First-principles data

When Mg3Fe2O7 [Cmc21] is calculated with r2SCAN+U, the theoretical electronic band gap Eg in the nonpolar reference state is 0.49 eV.
When HP-Bi2O3 [P31c] is calculated with r²SCAN, the theoretical electronic band gap Eg in the nonpolar reference state is 0.62 eV.
We ran r²SCAN on 4H-AlN [P63mc] and found that its theoretical electronic band gap Eg in the nonpolar reference state is 3.26 eV.
We ran r²SCAN on LiH2PO3 [Pna21] and found that its theoretical electronic band gap Eg in the nonpolar reference state is 6.65 eV.
We ran r²SCAN on 15R-ZnS [R3m] and found that its theoretical electronic band gap Eg in the nonpolar reference state is 1.45 eV.